Computed values

crystal & symmetry & functional & cell volume (16 atoms) [Å³] \\
\hline
NiPtSc₂Zn₄ & Amm2, #38 & DFT-PBEsol & 252.3 \\